Within TM, Nb₂Co [I4/mcm, no. 140] is found to have a volume of the unit cell of 183.2 Å³, a number of atoms in the cell of 12 and a volume per atom of 15.27 Å³.

Within r2SCAN+rVV10, Ca2VN3 [P-1] is found to have a cell volume V of 166.7 Å³ and a number of atoms in the cell of 12.

Within r2SCAN, Ga₃AlNAs₃ [Pmm2, no. 25] is found to have a volume of the unit cell (8 atoms) of 152.8 Å³ and a volume per atom of 19.11 Å³.

Within HSE06, RbScF₂Cl₂ [P4/mmm, no. 123] is found to have a volume of the unit cell (Z = 1) of 140.8 Å³ and a volume per atom of 23.46 Å³.

Li₃MgPt₂ [Pmm2, no. 25] was studied in r2SCAN+rVV10, where its unit cell volume (6 atoms) equals 85.68 Å³.

Ti2Ni2GeSi [Pmn21] was studied in PBE, where its conventional cell volume equals 163.6 Å³, its number of atoms in the cell equals 12 and its volume per atom equals 13.64 Å³.

Within r2SCAN+rVV10, NO3I [P212121] is found to have a unit cell volume (Z = 4) of 367.4 Å³ and a volume per atom of 18.37 Å³.

Gd₂CN₂O₂ [P3̄m1, no. 164] was studied in PBEsol, where its unit cell volume equals 99.58 Å³ and its number of formula units Z equals 1.